VNbO4 [P2/c], (001)-oriented surface, 10.0 Å film | DFT-r2SCAN | E_surf 1.4 J m-2
Ag2In3 [C2/m], (100) surface, 9.0 Å film | DFT-PBEsol | E_surf 0.5 J m-2
NbNi [R-3m], (10-14)-oriented surface | DFT-r2SCAN | E_surf 2.6 J m-2
SrPb2Bi [P4/mmm], (001)-oriented surface | r2SCAN+rVV10 | E_surf 0.6 J m-2
CsNb3Se3 [P21/m], (10-1)-oriented surface | DFT-r2SCAN | E_surf 0.1 J m-2
Cs12PdIr3F28 [Immm], (332)-oriented surface | DFT-r2SCAN (remark: may be polar) | E_surf 0.2 J m-2
MnTiO3 [R3c], (01-15) surface | r2SCAN+U | E_surf 1.3 J m-2
Sc6TeSe2 [P21/c], (11-1)-oriented surface | DFT-r2SCAN | E_surf 0.8 J m-2
Sc6GeTe3Se2 [C2/m], (10-1)-oriented surface, Sc termination above 2 Sc | DFT-r2SCAN | E_surf 0.5 J m-2
Sr5Sn3 [I4/mcm], (001)-oriented surface, a half-occupied layer of Sn termination above 2 Sr | DFT-r2SCAN | E_surf 0.7 J m-2
monazite-type SrCrO4, (011)-oriented surface, O termination above O and Sr | DFT-r2SCAN | E_surf 0.4 J m-2
Zn16Si16Sb31As [C2], (201)-oriented surface | DFT-r2SCAN (remark: may be polar) | E_surf 0.7 J m-2
CsCuHfS3 [P21/m], (100)-oriented surface | DFT-r2SCAN | E_surf 0.3 J m-2
YAu3 [Pmmn], (100)-oriented surface, YAu3 termination above YAu3 | DFT-r2SCAN | E_surf 1.0 J m-2
TmGeO [P63mc], (10-11)-oriented surface | DFT-r2SCAN (remark: may be polar) | E_surf 1.1 J m-2
Ba2ErRuO6 [Fm-3m], (110) surface | DFT-r2SCAN | E_surf 1.6 J m-2
CdZnAs4 [P21/c], (010) surface | DFT-r2SCAN | E_surf 0.5 J m-2
Ca3LaCr2Ti2O12 [P1], (111)-oriented surface | DFT-r2SCAN | E_surf 1.3 J m-2
CuCd8Sb15 [P1], (10-1)-oriented surface | r2SCAN+rVV10 (remark: perhaps lowered by a distortion) | E_surf 0.5 J m-2
SrCaOs6Pt2Sb24 [R-3], (10-11)-oriented surface | DFT-r2SCAN | E_surf 1.0 J m-2
CsAlO2 [I4/mmm], (100)-oriented surface | DFT-r2SCAN | E_surf 0.8 J m-2
InSbO4 [P2/c], (010)-oriented surface | DFT-r2SCAN | E_surf 1.2 J m-2
TiW2AgAl5 [Fmm2], (010)-oriented surface, 6.7 Å film | WC (remark: doubtful: it includes the strain energy of another functional's geometry) | E_surf 1.9 J m-2
MgY2Au [P4/mmm], (110)-oriented surface, 7.8 Å film | MACE-MPA-0 (machine-learned potential) | E_surf 0.8 J m-2
Ta7N9 [C2/m], (010)-oriented surface | DFT-r2SCAN | E_surf 1.4 J m-2
Sr2YInS5 [Cmc21], (100) surface, ending in half a plane of Sr2YInS5 over Sr2YInS5 | DFT-r2SCAN | E_surf 0.9 J m-2
Ti3W [Fm-3m], (110) surface, ending in Ti3W over Ti3W | DFT-r2SCAN | E_surf 2.1 J m-2
Ti3B2C2 [R-3m], (10-17) surface | DFT-PBEsol | E_surf 2.5 J m-2
half-Heusler LiGaSn [F-43m], (110) surface | DFT-r2SCAN | E_surf 0.6 J m-2
Ag2Zr(SeO3)2F2 [Cmce], (010)-oriented surface | DFT-r2SCAN | E_surf 0.3 J m-2
PtAs [P63/mmc], (10-10)-oriented surface, 10.1 Å film | HISS (remark: doubtful: it includes the strain energy of another functional's geometry) | E_surf 0.6 J m-2
Mg3TeSe2 [Cmc21], (100) surface | DFT-r2SCAN | E_surf 0.4 J m-2